Calculated properties

r2SCAN predicts that monoclinic ordered RuGe0.5Si0.5 (P21, No. 4) has a rigidity modulus of 101 GPa and a Young's modulus of 259 GPa.

r2SCAN+U gives monoclinic O5 Ti3 (C2/m, No. 12) a rigidity modulus of 85 GPa and a Young's modulus of 218 GPa.

r2SCAN+rVV10 predicts that tetragonal ordered InAs0.5P0.5 (I-42d, No. 122) has a rigidity modulus of 31.2 GPa, a Young's modulus of 80.7 GPa, a transverse contraction ratio of 0.29, a density of 5.20 g/cm3, a bulk modulus (K) of 65.2 GPa and a Ranganathan–Ostoja-Starzewski anisotropy index of 0.69.

r2SCAN predicts that Ba3GdRu2O9 (P63/mmc) has a rigidity modulus of 50.4 GPa, a Young's modulus of 133 GPa, a transverse contraction ratio of 0.32, a density of 6.83 g/cm3, a bulk modulus (K) of 126 GPa and a Ranganathan–Ostoja-Starzewski anisotropy index of 0.28.

r2SCAN predicts that monoclinic C5 Ta6 (C2/m, No. 12) has a rigidity modulus of 183 GPa and a Young's modulus of 452 GPa.

r2SCAN predicts that monoclinic Ca2 Ga3 Ru2 (C2/m, No. 12) has a rigidity modulus of 35.6 GPa, a Young's modulus of 92.7 GPa, a transverse contraction ratio of 0.30, a density of 5.93 g/cm3, a bulk modulus (K) of 72.2 GPa and a Ranganathan–Ostoja-Starzewski anisotropy index of 2.6.

r2SCAN predicts that cubic Cr1 Fe4 Rh1 (F-43m, No. 216) has a rigidity modulus of 90.3 GPa, a Young's modulus of 228 GPa, a transverse contraction ratio of 0.26, a density of 8.23 g/cm3, a bulk modulus (K) of 162 GPa and a Ranganathan–Ostoja-Starzewski anisotropy index of 0.41.

r2SCAN predicts that tetragonal Cs5 Hg19 (I4/m, No. 87) has a rigidity modulus of 5.0 GPa, a Young's modulus of 13.7 GPa, a transverse contraction ratio of 0.36, a density of 9.26 g/cm3, a bulk modulus (K) of 16.6 GPa and a Ranganathan–Ostoja-Starzewski anisotropy index of 0.23.

r2SCAN predicts that hexagonal Sc1 Se1 (P63/mmc, No. 194) has a rigidity modulus of 44.9 GPa, a Young's modulus of 114 GPa, a transverse contraction ratio of 0.27, a density of 4.97 g/cm3, a bulk modulus (K) of 83.2 GPa and a Ranganathan–Ostoja-Starzewski anisotropy index of 0.05.

In experiments on Fe3(PO4)2·4H2O (P21/c), the density is 3.21 g/cm³ (ludlamite, calculated from X-ray cell). r2SCAN+U predicts that monoclinic Fe3(PO4)2·4H2O (P21/c, No. 14) has a rigidity modulus of 32.9 GPa, a Young's modulus of 85.6 GPa, a transverse contraction ratio of 0.30, a density of 3.17 g/cm3, a bulk modulus (K) of 68.0 GPa and a Ranganathan–Ostoja-Starzewski anisotropy index of 0.49.

r2SCAN gives cubic C18 Mn13 Y10 (I-43m, No. 217) a rigidity modulus of 98.2 GPa, a Young's modulus of 239 GPa, a transverse contraction ratio of 0.22, a density of 5.74 g/cm3, a bulk modulus (K) of 142 GPa and a Ranganathan–Ostoja-Starzewski anisotropy index of 0.13.

r2SCAN+rVV10 predicts that monoclinic P2 Se6 Sr2 (P21/c, No. 14) has a rigidity modulus of 16.2 GPa, a Young's modulus of 41.9 GPa, a transverse contraction ratio of 0.29, a density of 4.43 g/cm3, a bulk modulus (K) of 33.1 GPa and a Ranganathan–Ostoja-Starzewski anisotropy index of 0.68.

r2SCAN gives cubic Al1 Fe1 Mn1 V1 (F-43m, No. 216) a rigidity modulus of 55.3 GPa, a Young's modulus of 143 GPa, a transverse contraction ratio of 0.29, a density of 5.88 g/cm3, a bulk modulus (K) of 115 GPa and a Ranganathan–Ostoja-Starzewski anisotropy index of 4.7.

r2SCAN predicts that Mo3Fe8Ir (P3m1) has a rigidity modulus of 84.0 GPa, a Young's modulus of 220 GPa, a transverse contraction ratio of 0.31, a density of 10 g/cm3, a bulk modulus (K) of 193 GPa and a Ranganathan–Ostoja-Starzewski anisotropy index of 0.12.

r2SCAN predicts that rhombohedral Ir2 La1 Rh1 (R-3m, No. 166) has a rigidity modulus of 60.1 GPa, a Young's modulus of 163 GPa, a transverse contraction ratio of 0.36, a density of 14.2 g/cm3, a bulk modulus (K) of 189 GPa and a Ranganathan–Ostoja-Starzewski anisotropy index of 0.60.

When KNO3 (Pnma) is measured, the shear modulus is 7.17 GPa and the Young's modulus is 18.9 GPa. r2SCAN+rVV10 gives α-KNO3 (Pnma) a rigidity modulus of 10 GPa and a Young's modulus of 27 GPa.

LDA predicts that trigonal C1 Ta2 Te2 (P-3m1, No. 164) has a rigidity modulus of 60 GPa and a Young's modulus of 140 GPa.

r2SCAN+rVV10 gives rhombohedral In2 N4 Sc1 W2 (R-3m, No. 166) a rigidity modulus of 88 GPa and a Young's modulus of 227 GPa.

r2SCAN predicts that ScCo2GeC (Cmcm) has a rigidity modulus of 75.5 GPa, a Young's modulus of 199 GPa, a transverse contraction ratio of 0.32, a density of 6.59 g/cm3, a bulk modulus (K) of 180 GPa and a Ranganathan–Ostoja-Starzewski anisotropy index of 0.44.

Measurements on Al1 Dy1 (Pbcm) find a density of 6.783 g/cm³ (rhombic, X-ray density). r2SCAN gives orthorhombic Al1 Dy1 (Pbcm, No. 57) a rigidity modulus of 48.2 GPa, a Young's modulus of 117 GPa, a transverse contraction ratio of 0.22, a density of 6.80 g/cm3, a bulk modulus (K) of 68.8 GPa and a Ranganathan–Ostoja-Starzewski anisotropy index of 0.14.

r2SCAN+rVV10 gives orthorhombic ordered Sn0.5Ge0.5S (Pmn21, No. 31) a rigidity modulus of 23.1 GPa, a Young's modulus of 55.9 GPa, a transverse contraction ratio of 0.21, a density of 4.67 g/cm3, a bulk modulus (K) of 29.1 GPa and a Ranganathan–Ostoja-Starzewski anisotropy index of 1.4.

r2SCAN gives orthorhombic Ag1 Au1 Y1 (Cmcm, No. 63) a rigidity modulus of 33.6 GPa, a Young's modulus of 90.1 GPa, a transverse contraction ratio of 0.34, a density of 10.4 g/cm3, a bulk modulus (K) of 92.5 GPa and a Ranganathan–Ostoja-Starzewski anisotropy index of 1.2.

r2SCAN gives monoclinic O9 V4 (C2/m, No. 12) a rigidity modulus of 71 GPa and a Young's modulus of 186 GPa.

r2SCAN gives rhombohedral Cr1 S6 Sc2 Zr1 (R3, No. 146) a rigidity modulus of 28.6 GPa, a Young's modulus of 76.9 GPa, a transverse contraction ratio of 0.35, a density of 3.44 g/cm3, a bulk modulus (K) of 82.9 GPa and a Ranganathan–Ostoja-Starzewski anisotropy index of 0.60.